Computed values

SevenNet-l3i5 (machine-learned potential) run on Mg₄RhNi (space group No. 123) finished: cell volume V = 101.9 Å³, number of formula units Z = 1
r2SCAN+rVV10 run on PbSiF₆ (space group No. 132) finished: volume of the conventional unit cell (Z = 2) = 204.2 Å³
GFN1-xTB (tight binding) run on SnGe (space group No. 156) finished: conventional cell volume = 228.8 Å³, number of atoms in the cell = 8
HSE06 run on BeZnSe₂ (space group No. 26) finished: conventional cell volume (Z = 2) = 159.3 Å³, volume per atom = 19.92 Å³
PET-OMAD-S (machine-learned potential) run on baddeleyite TiO₂ finished: unit cell volume (12 atoms) = 114.4 Å³
rev-vdW-DF2 run on PdIn (space group No. 62) finished: volume of the conventional unit cell = 149.0 Å³, number of atoms in the cell = 8, volume per atom = 18.63 Å³
r2SCAN run on CdSnP2 (space group Pna21) finished: unit cell volume = 408.5 Å³, number of formula units Z = 4
Stillinger-Weber (force field) run on hexagonal CdTe finished: cell volume V = 137.7 Å³, number of atoms in the cell = 4, volume per atom = 34.43 Å³